Q: What does r2SCAN+rVV10 give for BaSb₃ [No. 12]?
A: The volume per atom is 34.8 Å³/atom.

Q: What does r2SCAN+rVV10 give for AuInSe₂ [No. 2]?
A: The volume per atom is 26.8 Å³/atom.

Q: What does rev-vdW-DF2 give for In₂LaSe₄ [No. 166]?
A: The volume per atom is 32.2 Å³/atom.

Task: estimate the r²SCAN result for In₄S₄SeTe [No. 12].
Answer: volume per atom 26.1 Å³/atom